Computed values

Stillinger-Weber (force field) run on Zn3SeTe2 (space group #119) finished: volume of the unit cell = 317.9 Å³, number of formula units Z = 2
SG4 run on intermetallic Pd4AgAu3Zn2 (space group #38) finished: unit cell volume (Z = 2) = 302.1 Å³
DFT-PBEsol run on Mg2Pd3Zn4 (space group C2/m) finished: cell volume (Z = 2) = 262.8 Å³, volume per atom = 14.60 Å³
DFT (r2SCAN) run on platinum germanide (Pt7Ge) (space group #121) finished: unit cell volume (Z = 2) = 245.0 Å³, volume per atom = 15.31 Å³
DFT (r2SCAN) run on BaCuSeF (space group P4/nmm) finished: volume of the unit cell (Z = 2) = 163.4 Å³
DFT (r2SCAN) run on lanthanum copper palladium sulfide (LaCuPd2S4) (space group #131) finished: conventional cell volume = 308.2 Å³, number of atoms in the cell = 16, volume per atom = 19.26 Å³
HISS run on Li3CeBi2 (space group P-3m1) finished: conventional cell volume (Z = 1) = 143.9 Å³, volume per atom = 23.98 Å³
DFT-PBEsol run on tantalum chromium carbide (Ta4Cr2C3) (space group #156) finished: unit-cell volume (9 atoms) = 110.7 Å³
AM05 run on intermetallic ZrAgSn (space group #186) finished: volume of the unit cell (6 atoms) = 120.3 Å³
DFT (r2SCAN) run on CaF2 (space group Fm-3m) finished: unit cell volume (12 atoms) = 160.6 Å³
r2SCANh run on W16Sc16PN47 (space group #1) finished: unit cell volume = 939.2 Å³, number of atoms in the cell = 80, volume per atom = 11.74 Å³
DFT-PBEsol run on intermetallic HfFe2 (space group #227) finished: unit cell volume = 326.1 Å³, number of atoms in the cell = 24